Computed values

Q: What does r²SCAN give for Y$_{2}$TiAl$_{3}$ (R$\bar{3}$m)?
A: The magnetization M is 0.0 Bohr magnetons per atom.

Q: What does r²SCAN give for HfMn (Pm$\bar{3}$m) (remark: the magnetic order is undecided)?
A: The magnetization M is 1.2 Bohr magnetons per atom.